Calculated properties

We ran r²SCAN on BaYIn2 in P4/mmm and found that its bulk modulus K is 39 GPa.

We ran HSE on Sc3PdGaSn in I4/mmm and found that its density of electronic states g(E) within roughly 0.4 eV on either side of the Fermi level is 0.546 states/eV per atom and its energy of mixing ΔE_mix (reference states: Sc3PdGa2 and Sc3PdSn2, both in space group P4/mmm) is 21.59 meV per atom.

We ran r2SCAN+U, at the ground state's structure on Rb5Gd2Sc3O10 in P2/c and found that its estimated depth of the Ce³⁺ 5d level below the conduction band edge is 0.27 eV.

We ran r²SCAN on Cr4Mn5 in I4/mmm and found that its magnetic moment per atom is 0.00 μB/atom.

When ZrTiNi in Pnma is calculated with r²SCAN (remark: metallic, and in good metals electrons carry most of the heat), the bulk/shear modulus ratio is 3.31, the longitudinal speed of sound is 5.40 km s⁻¹, the transverse sound velocity is 2.50 km s⁻¹, the Debye velocity is 2.82 km s⁻¹, the Debye characteristic temperature is 328 K and the minimum lattice contribution to the thermal conductivity is 0.88 W/m-K.

We ran r²SCAN on BaSrCuGeSi2 in Fmmm and found that its CIELAB lightness L* is 71, its a* is -3, its yellowness (b*) is 0.00 and its C* value in CIELAB color space is 3.

We ran r²SCAN on NaAcPdO3 in Immm and found that its formation energy relative to the convex hull is 34 meV per atom, its cohesive energy is 4.99 eV atom⁻¹, its ρ is 7.98 g/cm^3 and its E_form (SOC) is -2.116 eV atom⁻¹.

We ran r2SCAN+rVV10 on K2YbMgBi2 in P-4m2 (at 600 K) and found that its single-grain lattice thermal conductivity κ_l (a axis, 100 nm grain) is 0.71 W/m-K, its lattice thermal conductivity along the b axis within a single 100 nm grain is 0.71 W/m-K and its single-grain lattice thermal conductivity κ_l (c axis, 100 nm grain) is 0.33 W/m-K.

When P63/mmc WSe2(0001) on P42/mnm MgF2(101) is calculated with r2SCAN+rVV10, the W_sep is 0.279 J/m^2, the shortest film–substrate distance is 3.11 Å and the dipole potential step across the interface is 0.00201 eV.

We ran r2SCAN with spin–orbit coupling on electrons in the conduction band of Ag8Te3Se in P1 (remark: The undoped crystal's own electrons and holes change the coefficient by 10 μV/K or more up to 10¹⁹ per cm³ at 600 K and up to 10¹⁹ at 900 K, and the second set's often at heavier doping and lower temperature too. Those values hang on the gap, and on giving electrons and holes the same relaxation time. r2SCAN usually makes a gap too narrow. HSE06 gives these bands a gap of 0.56 eV) and found that its S (600 K, doping 1e+18 cm⁻³) is -188 μV/K, its S (600 K, doping 1e+19 cm⁻³) is -199 μV/K and its S (600 K, doping 1e+20 cm⁻³) is -67 μV/K.

We ran r²SCAN on Hf5Co4Zn in P4/mmm and found that its Hf 5d partial density of states at the Fermi level per eV per Hf atom is 0.51, its Co 3d partial density of states at the Fermi level per eV per Co atom is 0.16 and its Zn 3d partial density of states at the Fermi level per eV per Zn atom is 0.013.

When Cd3Pb4S3Se4 in R3m is calculated with r²SCAN, the unit-cell parameter a is 4.143 Å, the cell parameter along the c axis is 71.52 Å, the ρ is 7.395 g/cm^3 and the avg. NN distance r_NN is 2.898 Å.